Q: What does r2SCAN meta-GGA give for RhPtAuIn (Pmmm, No. 47)?
A: The plasma energy is 5.04 eV, the square root of the mean-square Fermi velocity is 4.41 ×10⁵ m/s, the electrical resistivity times electron MFP is 10.0 ×10⁻¹⁶ Ω m², the minimum plasma energy ħω_p is 4.51 eV, the maximum plasma energy ħω_p is 5.42 eV and the product of bulk resistivity and mean free path (ρ_0λ) along the optimal axis is 9.12 ×10⁻¹⁶ Ω m².

Task: estimate the r2SCAN meta-GGA result for TiPtCu2Zn (P21/m).
Answer: reflectivity at 450 nm 50 %, reflectivity at 550 nm 53 %, reflectivity at 633 nm 58 % and reflectivity at 650 nm 58 %

Q: What does r2SCAN meta-GGA give for Zr6MnS2 (P-62m, No. 189)?
A: The V_zz at the Mn nucleus is 0.67 ×10²¹ V/m², the Mn-site field-gradient asymmetry parameter is 0.78, the magnitude of the Mn quadrupole coupling constant is 5.31 MHz, the highest zero-field quadrupole resonance frequency of the Mn nuclei is 1.46 MHz, the V_zz at the S nucleus is -1.53 ×10²¹ V/m² and the S-site field-gradient asymmetry parameter is 0.09.

Q: What does r2SCAN+rVV10 give for La2YSe3 (Fddd, No. 70)?
A: The ⟨V_Bader⟩(La) is 23.5 Å3, the ⟨V_Bader⟩(Y) is 16.2 Å3 and the ⟨V_Bader⟩(Se) is 32.0 Å3.

Q: What does rSCAN give for Ga2BPAs2 (Imm2, No. 44)?
A: The computed E_g is 0.59 eV.

Task: estimate the r2SCAN meta-GGA result for FeV2Se4 (C2/m).
Answer: Fe 3d electron count per atom (filled states) 6.3, normalized first moment of the occupied Fe 3d projected density of states about E_F -4.22 eV, V 3d electron count per atom (filled states) 3.8, normalized first moment of the occupied V 3d projected density of states about E_F -1.96 eV, Se 4p electron count per atom (filled states) 4.7 and normalized first moment of the occupied Se 4p projected density of states about E_F -3.61 eV

Task: estimate the r2SCAN meta-GGA result for BaPdZn2 (Cmcm).
Answer: elastic modulus c11 88.5 GPa, elastic modulus c12 25.2 GPa, elastic modulus c13 54.8 GPa, elastic modulus c22 69.1 GPa, elastic modulus c23 27.1 GPa and elastic modulus c33 72.2 GPa

Task: estimate the HSE06 hybrid DFT result for Ta2Mo3VC3 (P3m1, No. 156).
Answer: atomic volume 12.5 A^3/atom